{"formula": "rhombohedral CrNiF6", "sg": "#148", "case": "calculated at 300 K", "xc": "r2SCAN+U", "median mean free path (MFP) of heat-conducting phonons [nm]": 24, "median vg of heat-carrying phonons [km s⁻¹]": 3.2, "median relaxation time of heat-carrying phonons [ps]": 7.3}
{"formula": "monoclinic zinc diarsenide", "case": "calculated at 300 K", "xc": "DFT (r2SCAN)", "median mean free path (MFP) of heat-conducting phonons [nm]": 200, "median vg of heat-carrying phonons [km s⁻¹]": 2.2, "median relaxation time of heat-carrying phonons [ps]": 74}
{"formula": "orthorhombic Pb4NaCs3", "sg": "#63", "case": "calculated at 300 K", "xc": "DFT (r2SCAN)", "median mean free path (MFP) of heat-conducting phonons [nm]": 9.8, "median vg of heat-carrying phonons [km s⁻¹]": 0.88, "median relaxation time of heat-carrying phonons [ps]": 8.9}
{"formula": "orthorhombic In2BiSe4", "sg": "#74", "case": "calculated at 300 K", "xc": "r2SCAN+rVV10", "median mean free path (MFP) of heat-conducting phonons [nm]": 12, "median vg of heat-carrying phonons [km s⁻¹]": 1.3, "median relaxation time of heat-carrying phonons [ps]": 9.9}
{"formula": "rhombohedral scandium(III) selenide", "sg": "#148", "case": "calculated at 300 K", "xc": "DFT (r2SCAN)", "median mean free path (MFP) of heat-conducting phonons [nm]": 45, "median vg of heat-carrying phonons [km s⁻¹]": 2.5, "median relaxation time of heat-carrying phonons [ps]": 17}
{"formula": "half-Heusler NiTbSb", "case": "calculated at 600 K", "xc": "DFT (r2SCAN)", "median mean free path (MFP) of heat-conducting phonons [nm]": 13, "median vg of heat-carrying phonons [km s⁻¹]": 2.4, "median relaxation time of heat-carrying phonons [ps]": 5.6}
{"formula": "cubic Hg3Se2Cl2", "sg": "#199", "case": "calculated at 300 K", "xc": "r2SCAN+rVV10", "median mean free path (MFP) of heat-conducting phonons [nm]": 25, "median vg of heat-carrying phonons [km s⁻¹]": 1.0, "median relaxation time of heat-carrying phonons [ps]": 25}
{"formula": "tetragonal Ca4SiP4", "sg": "#137", "case": "calculated at 600 K", "xc": "DFT (r2SCAN)", "median mean free path (MFP) of heat-conducting phonons [nm]": 20, "median vg of heat-carrying phonons [km s⁻¹]": 3.6, "median relaxation time of heat-carrying phonons [ps]": 4.7}
{"formula": "Rh2O3(III)-type indium oxide", "case": "calculated at 300 K", "xc": "DFT (r2SCAN)", "median mean free path (MFP) of heat-conducting phonons [nm]": 84, "median vg of heat-carrying phonons [km s⁻¹]": 2.9, "median relaxation time of heat-carrying phonons [ps]": 26}
{"formula": "LaZrSbO6", "sg": "P312", "case": "at 300 K", "xc": "DFT (r2SCAN)", "median mean free path (MFP) of heat-conducting phonons [nm]": 21, "median vg of heat-carrying phonons [km s⁻¹]": 2.6, "median relaxation time of heat-carrying phonons [ps]": 8.1}
{"formula": "trigonal Co3Fe2Ge", "sg": "#164", "case": "calculated at 300 K", "xc": "DFT (r2SCAN)", "median mean free path (MFP) of heat-conducting phonons [nm]": 26, "median vg of heat-carrying phonons [km s⁻¹]": 2.5, "median relaxation time of heat-carrying phonons [ps]": 11}
{"formula": "tetragonal CuMnLa2As2O2", "sg": "#115", "case": "calculated at 300 K", "xc": "DFT (r2SCAN)", "median mean free path (MFP) of heat-conducting phonons [nm]": 24, "median vg of heat-carrying phonons [km s⁻¹]": 2.3, "median relaxation time of heat-carrying phonons [ps]": 12}
{"formula": "Ba2CuO2Br", "sg": "R-3m", "case": "at 300 K", "xc": "r2SCAN+rVV10", "median mean free path (MFP) of heat-conducting phonons [nm]": 21, "median vg of heat-carrying phonons [km s⁻¹]": 1.9, "median relaxation time of heat-carrying phonons [ps]": 11}
{"formula": "Cu7Ag", "sg": "Fm-3m", "case": "at 300 K", "xc": "DFT (r2SCAN)", "median mean free path (MFP) of heat-conducting phonons [nm]": 6.0, "median vg of heat-carrying phonons [km s⁻¹]": 2.2, "median relaxation time of heat-carrying phonons [ps]": 2.7}
{"formula": "orthorhombic GdSI", "sg": "#59", "case": "calculated at 600 K", "xc": "r2SCAN+rVV10", "median mean free path (MFP) of heat-conducting phonons [nm]": 3.2, "median vg of heat-carrying phonons [km s⁻¹]": 1.5, "median relaxation time of heat-carrying phonons [ps]": 2.2}
{"formula": "vanadium dioxide(A)", "sg": "#130", "case": "calculated at 300 K", "xc": "r2SCAN+U", "median mean free path (MFP) of heat-conducting phonons [nm]": 72, "median vg of heat-carrying phonons [km s⁻¹]": 3.6, "median relaxation time of heat-carrying phonons [ps]": 13}